{"compound": "MgO6Sb2", "space_group": "P42/mnm", "system": "temperature: 300, grain: 50, mass of: Sb, mass: 209.0", "method": "Boltzmann equation in r²SCAN, with Sb's mass set to 209", "average lattice thermal conductivity at room temperature (BTE, r2SCAN) with the atomic mass of one element changed [W/m-K]": 28.41, "largest eigenvalue of κ_lat (r2SCAN, phonon BTE, T = 300 K, one element's mass altered) [W/m-K]": 30.93, "smallest principal component of the lattice thermal conductivity tensor at room temperature from the Boltzmann transport equation with r²SCAN and a modified mass for one element [W/m-K]": 27.15, "ratio of maximum to minimum directional lattice thermal conductivity at room temperature from the Boltzmann transport equation with r2SCAN and an altered atomic mass for one element": 1.14, "κ_lat (avg., isotopically pure, 300 K, r2SCAN-BTE, mass of one element modified) [W/m-K]": 28.93, "mean relative phonon linewidth at room temperature (BTE, r2SCAN, one element's mass changed) [%]": 0.80}